Calculated properties

compound; space group; functional; result
double perovskite Ba2NaIO6; -; r2SCAN+rVV10; "unit-cell volume 572.0 Å³; number of formula units Z 4; volume per atom 14.30 Å³"
WSnO5; Pm; DFT (PBEsol); "unit-cell volume 95.05 Å³; number of formula units Z 1"
VLaO4; I4_1/a; hybrid DFT (HSE06); "unit-cell volume 321.1 Å³; number of atoms in the cell 24"
kawazulite (Bi2SeTe2); -; rev-vdW-DF2; "unit-cell volume (hexagonal axes) 491.5 Å³; number of formula units Z 3"
Zn12Cu5La2; R-3m; DFT (r2SCAN); "unit-cell volume (hexagonal axes, 57 atoms) 888.1 Å³; volume per atom 15.58 Å³"
PdCs2I2F4; C2/m; DFT (PBE); unit-cell volume (Z = 2) 571.7 Å³
Hg2Cd2SeS3; C2; Stillinger-Weber (force field); "unit-cell volume 410.8 Å³; number of formula units Z 2"
bcc W; -; DFT (PBEsol); "unit-cell volume 31.10 Å³; number of atoms in the cell 2; volume per atom 15.55 Å³"
Sn5PbSe2S4; C2; mBEEF; "unit-cell volume 640.4 Å³; number of atoms in the cell 24; volume per atom 26.68 Å³"
cubic GeSe; -; rVV10; unit-cell volume (Z = 4) 188.9 Å³
Ta4Ru2NiPdSn4; I-4; HSE12s; unit-cell volume (Z = 2) 454.1 Å³
GdRhTe; P63mc; DFT (r2SCAN); unit-cell volume (6 atoms) 134.1 Å³
Nb3Co8; C2/m; DFT (PBE); "unit-cell volume 274.1 Å³; number of atoms in the cell 22"
HgIn2S4; Fd-3m; DFT (r2SCAN); "unit-cell volume 1310 Å³; number of atoms in the cell 56"
L12 NiAu3; -; PET-OMat-S (machine-learned potential); unit-cell volume (4 atoms) 64.64 Å³
ZnSnHfN; Cmcm; rVV10; "unit-cell volume (16 atoms) 308.5 Å³; volume per atom 19.28 Å³"
AgLuCs2I6; Fm-3m; MACE-MPA-0 (machine-learned potential); "unit-cell volume (Z = 4) 1775 Å³; volume per atom 44.38 Å³"
BaSn2S5; Pccn; DFT (PBEsol); unit-cell volume (32 atoms) 796.2 Å³
Ag3NbS3Se; R3m; DFT (PBEsol); unit-cell volume (hexagonal axes, Z = 3) 637.0 Å³
Au2ZrGa; Fm-3m; DFT (r2SCAN); "unit-cell volume 289.9 Å³; number of formula units Z 4; volume per atom 18.12 Å³"
In5GaAs2P2Sb2; C2; DFT (r2SCAN); unit-cell volume (24 atoms) 684.9 Å³
MoCdNaF6; P312; DFT (r2SCAN); "unit-cell volume (9 atoms) 129.3 Å³; volume per atom 14.37 Å³"
Ba8Ca; I4/mmm; DFT (r2SCAN); "unit-cell volume (Z = 2) 1151 Å³; volume per atom 63.96 Å³"
Mo6BC3; Amm2; r2SCAN+rVV10+SOC; "unit-cell volume 220.8 Å³; number of formula units Z 2"
TiVC; I41md; DFT (PBEsol); unit-cell volume (Z = 8) 280.5 Å³
Li2Al2SSe3; C2; MACE-MPA-0 (machine-learned potential); "unit-cell volume 364.1 Å³; number of formula units Z 2; volume per atom 22.76 Å³"
Ir6HfY5; Cmmm; DFT (r2SCAN); "unit-cell volume (Z = 2) 467.8 Å³; volume per atom 19.49 Å³"
FeI3O9; R-3; r2SCAN+rVV10; "unit-cell volume (hexagonal axes) 1087 Å³; number of atoms in the cell 78"
Bi2Te2S; R3m; PBE+D3(BJ); "unit-cell volume (hexagonal axes) 458.4 Å³; number of atoms in the cell 15"
Al5LiS4Se4; P-42m; PET-OMAD-S (machine-learned potential); unit-cell volume (Z = 1) 311.1 Å³
ScGe2SbTe5; P3m1; rev-vdW-DF2; unit-cell volume (9 atoms) 262.5 Å³
HoVO3; Pnma; r2SCAN+U; unit-cell volume (Z = 4) 221.6 Å³